Computed values

[SOGGA11] L12 Cu3Pt, Ta dopant on a Cu site, 1-in-24 replacement: D(E) averaged from about 0.4 eV below to about 0.4 eV above E_F = 0.359 states/eV per atom
[r2SCAN] GaFe6Ge in P4/mmm: unscreened plasma energy of the conduction electrons = 5.77 eV, lowest unscreened intraband plasma energy over electric-field directions = 5.34 eV, energy of the lowest-lying plasmon = 18.56 eV, solar energy absorption of an opaque layer = 39 %, daylight transmittance of a 10 nm film = 24 %, spectral width of the hyperbolic regime = 0.00 eV
[r2SCAN+rVV10] monoclinic Ta2O5 (100)/rhombohedral MgPdF6 (01-12) stack: W_sep = 0.56 J m-2, d_min (film–substrate) = 2.22 Å, interface dipole barrier = 0.04 eV
[revPBE+D3] Ag5SbS4 in Cmc21: theoretical direct band gap = 0.70 eV; vs measured: band gap 1.6 eV (stephanite)